DFT results

r2SCAN+rVV10 gives α-W(110) on a hcp Tl(10-11) substrate a work of interfacial separation of 2.30 J m⁻², a d_min (film–substrate) of 2.92 Å and a contact potential across the interface of 1.30 eV.